{"compound": "Sc2NbB6", "space_group": "P6/mmm", "method": "r2SCAN", "conventional cell volume (Z = 1) [Å³]": 86.82}
{"compound": "Fe2Ca2As3P", "space_group": "No. 6", "method": "r2SCAN", "conventional cell volume [Å³]": 156.3, "number of atoms in the cell": 8}
{"compound": "CuRu2", "space_group": "No. 139", "method": "PBEsol", "conventional cell volume [Å³]": 77.21, "number of atoms in the cell": 6, "volume per atom [Å³]": 12.87}
{"compound": "TiCo2Sn", "space_group": "I4/mmm", "method": "PET-OMat-S (machine-learned potential)", "conventional cell volume [Å³]": 112.6, "number of atoms in the cell": 8}
{"compound": "Al2InBNP3", "space_group": "Cm", "method": "MACE-MPA-0 (machine-learned potential)", "conventional cell volume [Å³]": 273.9, "number of atoms in the cell": 16}
{"compound": "Co3Fe13", "space_group": "No. 123", "method": "r2SCAN", "conventional cell volume (Z = 1) [Å³]": 184.1}
{"compound": "B3 ZnO", "method": "vdW-DF", "conventional cell volume [Å³]": 102.9, "number of formula units Z": 4}
{"compound": "AlCo2Pt", "space_group": "No. 119", "method": "AM05", "conventional cell volume (Z = 2) [Å³]": 97.66}
{"compound": "Zn6ZrHf", "space_group": "No. 187", "method": "r2SCAN", "conventional cell volume [Å³]": 126.6, "number of formula units Z": 1, "volume per atom [Å³]": 15.83}
{"compound": "Th3PbO7", "space_group": "No. 11", "method": "r2SCAN", "conventional cell volume [Å³]": 350.5, "number of formula units Z": 2}
{"compound": "Sn3FeRe2", "space_group": "No. 65", "method": "HSE06", "remark": "doubtful", "conventional cell volume (Z = 2) [Å³]": 238.8}
{"compound": "Tl2Sb", "space_group": "P-62m", "method": "r2SCAN", "conventional cell volume (Z = 3) [Å³]": 287.0, "volume per atom [Å³]": 31.89}
{"compound": "TeSe2O6", "space_group": "Pa-3", "method": "r2SCAN+rVV10", "conventional cell volume (Z = 4) [Å³]": 608.8, "volume per atom [Å³]": 16.91}
{"compound": "La3Sr4Sb4Cl6", "space_group": "No. 166", "method": "r2SCAN", "conventional cell volume (hexagonal axes) [Å³]": 1637, "number of atoms in the cell": 51}
{"compound": "In3GaAs4", "space_group": "Pm-3m", "method": "MS-B86bl", "conventional cell volume [Å³]": 177.5, "number of atoms in the cell": 8}
{"compound": "Al2Mn6MoTi3", "space_group": "No. 156", "method": "r2SCAN", "conventional cell volume [Å³]": 170.9, "number of atoms in the cell": 12, "volume per atom [Å³]": 14.24}